Simulation summary

When the lead protactinium oxide PbPa$_2$O$_7$ in #166 is calculated with r²SCAN, the E_above_hull is 72 meV atom⁻¹, the atomization energy per atom is 6.46 eV/atom, the density is 9.74 g cm⁻³ and the formation energy per atom including spin-orbit coupling is -2.905 eV/atom.

When V2ZnC in P63/mmc is calculated with r²SCAN, the σ$_{abs}$/V for a small spherical nanoparticle in water at λ = 400–700 nm is 13 μm²/μm³ and the σ$_{abs}$/V for a small spherical nanoparticle in water at λ = 700–1350 nm is 4.7 μm²/μm³.

When NbGe2 in P6222 is calculated with r²SCAN, the E$_{form}$ is -0.33 eV/atom. In experiments on NbGe2 (P6222), the formation enthalpy is -87.1 kJ/mol, or -0.301 eV/atom (hexagonal, 298 K, derived from disproportionation temperature and thermodynamic data).

We ran r²SCAN on the (101) surface of alpha-tungsten monoboride (B termination above B and, on the other side, W termination above B) and found that its mean surface excess energy per unit area is 3.68 J/m2 and its mean tensile surface stress τ (in-plane average) is 4.3 N/m.

When Na8As2Se in C2/m is calculated with r²SCAN+rVV10, the hole effective mass along [010] is 0.34 m_0, the hole effective mass along the c axis is 3.1 m_0 and the hole effective mass along a* is 8.4 m_0.

When the (001) surface of double perovskite Sr$_2$GdSbO$_6$ (O termination above 2 Sr and, on the other side, 2 O termination above GdSb) is calculated with r²SCAN, the mean surface excess energy per unit area is 1.18 J/m2, the energy of filled surface states above the top of the valence band is 0.42 eV, the energy of the lowest unoccupied surface state below the CBM is 1.31 eV and the mean tensile surface stress τ (in-plane average) is 1.0 N/m.

When F on the O site next to Zr on the La site in hexagonal lanthana is calculated with PBE0 (remark: a level of Zr_La(0) may be missing), the complex binding energy (F$_\text{O}^{+}$ + Zr$_\text{La}^{0}$ → (F$_\text{O}$–Zr$_\text{La}$)$^{+}$, isolated defects minus complex) is 0.21 eV.

We ran PBEsol on the barium strontium copper arsenide Ba$_2$SrCu$_3$As$_3$ in #155 (R32 order with 42% unlike pairs) and found that its computed band-gap energy is 0.00 eV.